Simulation summary

CrB-type scandium monosilicide, +3% (100) biaxial strain by r2SCAN meta-GGA → maximum first-shell Sc–neighbour separation r_max 2.975 angstrom, lattice strain Δd/d0 of the (100) planes -2.001 %